DFT results

Formula, Symmetry, Method, Result
TiSi2O6, "C2/c, No. 15", HSEsol, unit cell volume (36 atoms) 411.1 Å³; volume per atom 11.42 Å³
cadmium orthosilicate (Cd2SiO4), "R-3, No. 148", r2SCAN meta-GGA, "unit cell volume (hexagonal axes, 126 atoms) 1790 Å³"
Li2CdPd, "Fm-3m, No. 225", DFT (PBE), unit cell volume 243.1 Å³; number of atoms in the cell 16
RePdAgIn, "F-43m, No. 216", MACE-MPA-0 (machine-learned potential), unit cell volume (Z = 4) 274.3 Å³
wurtzite indium antimonide, "P6_3mc, No. 186", r2SCAN meta-GGA, unit cell volume 141.0 Å³; number of formula units Z 2
Sb4As2Se2S, "C2/m, No. 12", DFT (PBEsol), unit cell volume 464.7 Å³; number of formula units Z 2
LiY2Al, Fm-3m, DFT (PBE), unit cell volume (Z = 4) 389.1 Å³; volume per atom 24.32 Å³
Bi2Cu2InO4Te2, "I4/mmm, No. 139", r²SCAN+rVV10, unit cell volume 388.3 Å³; number of atoms in the cell 22